Ti6CN [P-31c, No. 163] by r²SCAN => resistivity at 300 K (a) 230 μΩ cm, resistivity at 300 K (c) 270 μΩ cm
CrB-type ZrAl [Cmcm, No. 63] by r²SCAN => resistivity at 300 K (a) 18 μΩ cm, resistivity at 300 K (b) 46 μΩ cm, resistivity at 300 K (c) 40 μΩ cm; vs experiment: resistivity = 105 μΩ cm (293 K)
MnPt5 [Cmmm, No. 65] by PBEsol => resistivity at 300 K (a) 9.5 μΩ cm, resistivity at 300 K (b) 13 μΩ cm, resistivity at 300 K (c) 11 μΩ cm
Ca2Pt4P3 [I-4m2, No. 119] by PBEsol + SOC (remark: Its bands change steeply within kT of the Fermi level, as in a semimetal, so the values depend strongly on where the functional puts the bands' edges) => resistivity at 300 K (a) 310 μΩ cm, resistivity at 300 K (c) 890 μΩ cm
Ni2In-type MnPtGa by PBEsol => resistivity at 300 K (a) 13 μΩ cm, resistivity at 300 K (c) 16 μΩ cm
La5AsTe4 [I4/mmm] by PBEsol + SOC => resistivity at 300 K (a) 24 μΩ cm, resistivity at 300 K (c) 34 μΩ cm
TaW7 [P4/mmm] by PBEsol + SOC => resistivity at 300 K (a) 5.9 μΩ cm, resistivity at 300 K (c) 6.0 μΩ cm